Calculated properties

formula	space group	method	bulk modulus [GPa]	observed
CrLiMnO4	#91	r2SCAN+U	143	-
AsGaSZn	#31	r2SCAN+rVV10	76	-
Al2Ca4MgO14Si3	#1	r²SCAN	100	-
AlAs2CsZn	#67	r2SCAN+rVV10	25	-
Ca4MnSe5	#82	r2SCAN+rVV10	39	-
B1 potassium bromide	-	revPBE	11	bulk modulus 15.55 GPa (298 K, adiabatic)
C20H22B2N2O14	#2	r2SCAN+rVV10	23	-
NbTi	#65	r²SCAN	138	-
CrMn5Fe2	I4/mmm	r²SCAN	108	-
AgCoMg2Zn2	#12	PET-OMat-S (machine-learned potential)	78	-
lithium metaplumbate	#15	r²SCAN	84	-
AlIrLiV	#216	optB86b-vdW	171	-
Zr6SnBi2	P-62m	r²SCAN	108	-
ikunolite (Bi4S3)	-	r2SCAN+rVV10	37	-
La12GaSi5	Immm	r²SCAN	43	-
AlTa5	#12	r²SCAN	188	-
ThMn12-type Fe12Y	-	r²SCAN	140	-
AgCrHfS4	#74	r²SCAN	82	-
La3Sb5Sc	#193	r2SCAN+rVV10	64	-
Hf2NiSb	#11	r²SCAN	135	-
Cs12Pb5S4Sn3Ti	#1	r2SCAN+rVV10	13	-
GaMg3	#221	r²SCAN	47	-
rubidium disulfide	#189	r2SCAN+rVV10	20	-
ordered ScPtIn1.5Ga0.5	#8	r²SCAN	111	-